Computed values

Compound & Symmetry & Functional & Result \\
\hline
rhenium ditelluride & P6̄m2 & r²SCAN+rVV10 & cell volume V (Z = 3) 247.7 Å³; volume per atom 27.52 Å³ \\
CdZnBa₂ & Fm3̄m & GGA-PBEsol & cell volume V 545.8 Å³; number of formula units Z 4 \\